First-principles data

Cr1 Ge1 La1 O5 in Pbam was studied in r2SCAN+U, where its formation energy from the elements equals -2.75 eV atom⁻¹.